Simulation summary

crystal & space group & system & theory & linear CTE at room temperature (MD, universal potential) [×10⁻⁶ K⁻¹] \\
\hline
cubic NaAu$_3$Ge & Pa$\bar{3}$, cubic & temperature: 1200 & PET-MAD, by classical dynamics at 300 K & 23.1 \\